Calculated properties

Crystal, Symmetry, Method, Remark, Result
LuIn2Al, "P4/mmm, #123", optB88-vdW, -, unit-cell volume 90.85 Å³; number of atoms in the cell 4; volume per atom 22.71 Å³
PdPtB, "Pmn2_1, #31", PET-MAD-S 1.6 (machine-learned potential), -, unit cell volume (Z = 2) 78.07 Å³
GaAlI4, "C2/c, #15", r2SCAN, -, conventional cell volume 1020 Å³; number of formula units Z 4
Nb4MoAl, "P4/mmm, #123", HISS, -, unit-cell volume (Z = 1) 101.7 Å³; volume per atom 16.94 Å³
Mg4NiZn3, P4/mmm, r2SCAN, -, volume of the conventional unit cell (Z = 1) 130.9 Å³
HfRe, "Pm-3m, #221", r2SCAN, -, conventional cell volume 34.70 Å³; number of formula units Z 1
wurtzite CdSe, -, AM05, -, cell volume V 114.8 Å³; number of atoms in the cell 4
Ca3CoC4, C2/m, PET-OMat-S (machine-learned potential), doubtful: it relaxed to a cell whose proportions differ from the given one's by over 8%, unit cell volume 247.4 Å³; number of atoms in the cell 16; volume per atom 15.46 Å³
AuTaS3, "Cmcm, #63", PBEsol, -, volume of the conventional unit cell (20 atoms) 357.8 Å³
RbIO3, "Pmn2_1, #31", PBEsol, -, volume of the unit cell (Z = 2) 178.3 Å³; volume per atom 17.83 Å³
KNa2NbS4, P-421c, r2SCAN+rVV10, -, conventional cell volume 384.8 Å³; number of formula units Z 2
Ge4Si3C, P3m1, PBEsol, -, volume of the unit cell (8 atoms) 151.5 Å³
ZrSi5N8, "I-4, #82", PBEsol, -, unit cell volume (28 atoms) 294.8 Å³
CuV5O12, "C2/m, #12", r2SCAN+U, -, unit cell volume (36 atoms) 387.4 Å³
Li3Cu2Be, "P4/mmm, #123", r2SCAN, -, volume of the conventional unit cell 81.18 Å³; number of atoms in the cell 6
Co3Ge2As, "Pnma, #62", r2SCAN, -, unit cell volume (24 atoms) 312.5 Å³; volume per atom 13.02 Å³
Ga4Te2SeS, "P3m1, #156", PET-OMAD-S+D3(BJ) (machine-learned potential), -, unit cell volume 197.7 Å³; number of formula units Z 1
ScBiTi2O6, "R3, #146", r2SCAN+rVV10, -, "unit cell volume (hexagonal axes, 30 atoms) 351.0 Å³"
CuGaAl, "P4/nmm, #129", r2SCAN, -, volume of the conventional unit cell 94.30 Å³; number of atoms in the cell 6; volume per atom 15.72 Å³
Ca3PbSe4, "I4/mmm, #139", r2SCAN, -, cell volume V (Z = 4) 871.6 Å³
Cu3Sn, "P6_3/mmc, #194", r2SCAN+rVV10, -, unit cell volume 110.7 Å³; number of formula units Z 2
YVO3, "Pm-3m, #221", PBE+U, not the ground state; doubtful, conventional cell volume (5 atoms) 57.92 Å³
GeSi3, "Cm, #8", PBEsol, -, unit-cell volume 498.5 Å³; number of formula units Z 6
MoS2, "P-6m2, #187", r2SCAN+D3(BJ), -, unit cell volume 165.9 Å³; number of atoms in the cell 9
SrCaPd2CuGe3, "P1, #1", PBEsol, -, cell volume 314.2 Å³; number of atoms in the cell 16
CaNiMnGe2, "I-4m2, #119", LDA, "doubtful: the cells may be in different spin or electronic states, so their differences needn't come from the stated change", unit cell volume 157.7 Å³; number of atoms in the cell 10; volume per atom 15.77 Å³
Hf2TiN, "P6_3/mmc, #194", SevenNet-0 (machine-learned potential), -, conventional cell volume 130.4 Å³; number of formula units Z 2
InAl2As2Sb, "Cm, #8", PBE0+SOC, -, unit cell volume (24 atoms) 639.5 Å³
Np2GeSe, R-3m, r2SCAN, -, volume of the conventional unit cell (hexagonal axes) 323.6 Å³; number of atoms in the cell 12; volume per atom 26.97 Å³
InGa2AlP4, "Pm, #6", LDA, -, unit cell volume 167.8 Å³; number of formula units Z 1; volume per atom 20.97 Å³
PbAl2HfO6, Imm2, PBE, -, cell volume (Z = 2) 217.6 Å³; volume per atom 10.88 Å³
LiMgMn2Te4, "I-42m, #121", PBE, -, cell volume (Z = 2) 501.0 Å³